- Sc2Ti2O7 [Fd-3m]: G0W0@r2SCAN, with spin-orbit coupling where it matters, at 300 K n-type DOS effective mass md* at the G₀W₀ level 1.24 m0